{"compound": "SrHf(BO3)2", "space_group": "R-3, #148", "system": "300 K", "method": "r²SCAN", "lattice thermal conductivity within one 100 nm grain (a) [W/(m K)]": 4.2, "lattice thermal conductivity within one 100 nm grain (b) [W/(m K)]": 4.2, "lattice thermal conductivity within one 100 nm grain (c) [W/(m K)]": 2.5}
{"compound": "BaSrMg2Si2", "space_group": "P4mm, #99", "system": "600 K", "method": "r²SCAN", "remark": "metallic, and in good metals electrons carry most of the heat; the lattice part leaves out scattering by electrons, so may be too high", "lattice thermal conductivity within one 100 nm grain (a) [W/(m K)]": 1.6, "lattice thermal conductivity within one 100 nm grain (b) [W/(m K)]": 1.6, "lattice thermal conductivity within one 100 nm grain (c) [W/(m K)]": 0.86}
{"compound": "Cs2PdI2Br4", "space_group": "I4/mmm", "system": "at 300 K", "method": "r2SCAN+rVV10", "lattice thermal conductivity within one 100 nm grain (a) [W/(m K)]": 0.40, "lattice thermal conductivity within one 100 nm grain (b) [W/(m K)]": 0.40, "lattice thermal conductivity within one 100 nm grain (c) [W/(m K)]": 0.48}
{"compound": "CaBi2Te4", "space_group": "R-3m, #166", "system": "300 K", "method": "r2SCAN+rVV10", "lattice thermal conductivity within one 100 nm grain (a) [W/(m K)]": 2.0, "lattice thermal conductivity within one 100 nm grain (b) [W/(m K)]": 2.0, "lattice thermal conductivity within one 100 nm grain (c) [W/(m K)]": 0.50}
{"compound": "Mn2CrSe6", "space_group": "C2/m", "system": "at 300 K", "method": "r2SCAN+rVV10", "remark": "metallic, and in good metals electrons carry most of the heat; the lattice part leaves out scattering by electrons, so may be too high", "lattice thermal conductivity within one 100 nm grain (a) [W/(m K)]": 4.7, "lattice thermal conductivity within one 100 nm grain (b) [W/(m K)]": 11, "lattice thermal conductivity within one 100 nm grain (c) [W/(m K)]": 4.0}
{"compound": "CsPt2Se3", "space_group": "R-3m", "system": "at 600 K", "method": "r2SCAN+rVV10", "lattice thermal conductivity within one 100 nm grain (a) [W/(m K)]": 1.4, "lattice thermal conductivity within one 100 nm grain (b) [W/(m K)]": 1.4, "lattice thermal conductivity within one 100 nm grain (c) [W/(m K)]": 0.24}
{"compound": "SrTiTeO6", "space_group": "P-31c, #163", "system": "300 K", "method": "r²SCAN", "lattice thermal conductivity within one 100 nm grain (a) [W/(m K)]": 5.0, "lattice thermal conductivity within one 100 nm grain (b) [W/(m K)]": 5.0, "lattice thermal conductivity within one 100 nm grain (c) [W/(m K)]": 2.6}
{"compound": "Ba2CaCuCr2F14", "space_group": "C2/c, #15", "system": "300 K", "method": "r2SCAN+U", "lattice thermal conductivity within one 100 nm grain (a) [W/(m K)]": 0.95, "lattice thermal conductivity within one 100 nm grain (b) [W/(m K)]": 1.3, "lattice thermal conductivity within one 100 nm grain (c) [W/(m K)]": 1.1}
{"compound": "CdGeO3 ilmenite", "system": "300 K", "method": "r²SCAN", "lattice thermal conductivity within one 100 nm grain (a) [W/(m K)]": 5.8, "lattice thermal conductivity within one 100 nm grain (b) [W/(m K)]": 5.8, "lattice thermal conductivity within one 100 nm grain (c) [W/(m K)]": 4.4}
{"compound": "CuPt2S4", "space_group": "P2/m", "system": "at 600 K", "method": "r²SCAN", "lattice thermal conductivity within one 100 nm grain (a) [W/(m K)]": 3.1, "lattice thermal conductivity within one 100 nm grain (b) [W/(m K)]": 3.0, "lattice thermal conductivity within one 100 nm grain (c) [W/(m K)]": 2.3}
{"compound": "Li4P2O7", "space_group": "P-1, #2", "system": "600 K", "method": "r²SCAN", "lattice thermal conductivity within one 100 nm grain (a) [W/(m K)]": 2.5, "lattice thermal conductivity within one 100 nm grain (b) [W/(m K)]": 2.3, "lattice thermal conductivity within one 100 nm grain (c) [W/(m K)]": 2.5}
{"compound": "CuAlS2", "space_group": "P-4m2, #115", "system": "600 K", "method": "r²SCAN", "lattice thermal conductivity within one 100 nm grain (a) [W/(m K)]": 3.2, "lattice thermal conductivity within one 100 nm grain (b) [W/(m K)]": 3.2, "lattice thermal conductivity within one 100 nm grain (c) [W/(m K)]": 1.7}
{"compound": "Na3SbO4", "space_group": "P2/c, #13", "system": "300 K", "method": "r²SCAN", "lattice thermal conductivity within one 100 nm grain (a) [W/(m K)]": 2.6, "lattice thermal conductivity within one 100 nm grain (b) [W/(m K)]": 1.9, "lattice thermal conductivity within one 100 nm grain (c) [W/(m K)]": 3.1}
{"compound": "NiIn2GeO6", "space_group": "R3, #146", "system": "600 K", "method": "r2SCAN+U", "lattice thermal conductivity within one 100 nm grain (a) [W/(m K)]": 3.6, "lattice thermal conductivity within one 100 nm grain (b) [W/(m K)]": 3.6, "lattice thermal conductivity within one 100 nm grain (c) [W/(m K)]": 3.2}
{"compound": "LaMnO4", "space_group": "I41/amd", "system": "at 300 K", "method": "r2SCAN+U", "lattice thermal conductivity within one 100 nm grain (a) [W/(m K)]": 4.9, "lattice thermal conductivity within one 100 nm grain (b) [W/(m K)]": 4.9, "lattice thermal conductivity within one 100 nm grain (c) [W/(m K)]": 6.8}
{"compound": "CaNi3(P2O7)2", "space_group": "P21/c", "system": "at 600 K", "method": "r2SCAN+U", "lattice thermal conductivity within one 100 nm grain (a) [W/(m K)]": 1.8, "lattice thermal conductivity within one 100 nm grain (b) [W/(m K)]": 1.7, "lattice thermal conductivity within one 100 nm grain (c) [W/(m K)]": 1.8}
{"compound": "PtSe4", "space_group": "P21/c, #14", "system": "300 K", "method": "r2SCAN+rVV10", "remark": "metallic, and in good metals electrons carry most of the heat; the lattice part leaves out scattering by electrons, so may be too high", "lattice thermal conductivity within one 100 nm grain (a) [W/(m K)]": 0.68, "lattice thermal conductivity within one 100 nm grain (b) [W/(m K)]": 5.3, "lattice thermal conductivity within one 100 nm grain (c) [W/(m K)]": 4.0}
{"compound": "MgInCrO4", "space_group": "P4122, #91", "system": "600 K", "method": "r2SCAN+U", "lattice thermal conductivity within one 100 nm grain (a) [W/(m K)]": 6.3, "lattice thermal conductivity within one 100 nm grain (b) [W/(m K)]": 6.3, "lattice thermal conductivity within one 100 nm grain (c) [W/(m K)]": 7.0}
{"compound": "Ba2CuUO6", "space_group": "I4/m, #87", "system": "300 K", "method": "r²SCAN", "lattice thermal conductivity within one 100 nm grain (a) [W/(m K)]": 2.2, "lattice thermal conductivity within one 100 nm grain (b) [W/(m K)]": 2.2, "lattice thermal conductivity within one 100 nm grain (c) [W/(m K)]": 1.6}
{"compound": "LaPdSbO6", "space_group": "P312, #149", "system": "600 K", "method": "r²SCAN", "lattice thermal conductivity within one 100 nm grain (a) [W/(m K)]": 3.9, "lattice thermal conductivity within one 100 nm grain (b) [W/(m K)]": 3.9, "lattice thermal conductivity within one 100 nm grain (c) [W/(m K)]": 2.8}
{"compound": "FeAlTiO5", "space_group": "Cmc21, #36", "system": "600 K", "method": "r2SCAN+U", "lattice thermal conductivity within one 100 nm grain (a) [W/(m K)]": 4.0, "lattice thermal conductivity within one 100 nm grain (b) [W/(m K)]": 3.5, "lattice thermal conductivity within one 100 nm grain (c) [W/(m K)]": 3.9}
{"compound": "TlSrVO4", "space_group": "P212121, #19", "system": "300 K", "method": "r²SCAN", "lattice thermal conductivity within one 100 nm grain (a) [W/(m K)]": 0.83, "lattice thermal conductivity within one 100 nm grain (b) [W/(m K)]": 0.85, "lattice thermal conductivity within one 100 nm grain (c) [W/(m K)]": 0.73}
{"compound": "CuCo2(AsO4)2", "space_group": "P-1", "system": "at 300 K", "method": "r2SCAN+U", "lattice thermal conductivity within one 100 nm grain (a) [W/(m K)]": 5.8, "lattice thermal conductivity within one 100 nm grain (b) [W/(m K)]": 5.1, "lattice thermal conductivity within one 100 nm grain (c) [W/(m K)]": 4.4}
{"compound": "CuRhAsO6", "space_group": "P-31c, #163", "system": "600 K", "method": "r²SCAN", "lattice thermal conductivity within one 100 nm grain (a) [W/(m K)]": 4.0, "lattice thermal conductivity within one 100 nm grain (b) [W/(m K)]": 4.0, "lattice thermal conductivity within one 100 nm grain (c) [W/(m K)]": 2.5}